Calculated properties

Ga2PtLa2 (C2/m) was studied in r2SCAN meta-GGA, where its CIELAB lightness L* equals 75, its color coordinate a* equals 1, its CIE b* equals 7 and its chroma C* equals 7.

Within r2SCAN meta-GGA, a neutral oxygen vacancy (V_O) in RuCa4O6 (R-3c) (O-rich) is found to have an energy of formation with atoms fixed at their unrelaxed positions of 5.50 eV and a change in total magnetization of 0.0 μ_B.

Within r²SCAN+U, IrPtNiO6 (P-31c) (at 300 K) is found to have a frequency at which the normalised accumulated lattice thermal conductivity for 100 nm crystallites reaches 50% of 92 cm-1 and a frequency at which the normalised accumulated lattice thermal conductivity for 100 nm crystallites reaches 90% of 198 cm-1.

NpPtGa5 (P4/mmm) was studied in r2SCAN meta-GGA, where its density of states at the Fermi energy including spin-orbit interaction equals 0.38 per eV per atom.